## intermetallic Y₂FeGa₆ [Fm3̄m], (111)-oriented surface, slab thickness = 19.8 Å
r²SCAN results
remark: doubtful
workfunction: 4.26 eV

## intermetallic Dy₂NiSn₆ [Cmmm], (010)-oriented surface, Dy termination above Sn
r²SCAN results
workfunction: 2.71 eV

## intermetallic MnCo [Imma], (012)-oriented surface
r²SCAN results
workfunction: 4.01 eV

## plutonium monosulfide (PuS) [R3̄m], (101̄1)-oriented surface, S termination above Pu
r²SCAN results
workfunction: 5.74 eV

## strontium iridium silicide (SrIrSi₂) [Cmcm], (010)-oriented surface, Si termination above Si
r²SCAN results
workfunction: 5.28 eV

## intermetallic Lu₂CoAl₃ [P6₃/mmc], (0001)-oriented surface, 3 Al termination above Lu
r²SCAN results
workfunction: 4.62 eV

## tantalum cobalt silicide (Ta₄CoSi) [P4/mcc], (101)-oriented surface, slab thickness = 7.7 Å
PBEsol results
workfunction: 4.34 eV

## CsB₂C₁₂ [P6/m], (0001)-oriented surface
r²SCAN results
workfunction: 2.20 eV

## Y3RuPd2 [P4/mmm], (100) surface, ending in half a plane of RuPd2 over 3 Y
r²SCAN results
workfunction: 3.92 eV

## ZrCoP [Pnma], (100) surface, ending in P over Co
r²SCAN results
workfunction: 4.56 eV

## intermetallic LaZn₂GaAl [Imm2], (001)-oriented surface, a half-occupied layer of La termination above Ga
r²SCAN results
workfunction: 2.43 eV

## Mg2Zn3Ga4 [Fmmm], (110) surface, 4.4 Å film
HSE06 results
remark: doubtful: the cells may differ in a second way, such as a distortion that only some of them made, so their differences needn't come from the stated change
workfunction: 4.14 eV

## intermetallic Nb₈Fe [Fmmm], (012)-oriented surface, NM calculation
r²SCAN results
workfunction: 3.59 eV

## cobalt gallium germanide (Co₃Ga₂Ge₂) [Immm], (010)-oriented surface
r²SCAN results
workfunction: 4.70 eV

## intermetallic Li₂NiGa [F4̄3m], (110)-oriented surface, NM calculation
r²SCAN results
workfunction: 3.78 eV

## intermetallic Ni₃Sn₄ [C2/m], (001)-oriented surface, NM calculation
r²SCAN results
workfunction: 4.37 eV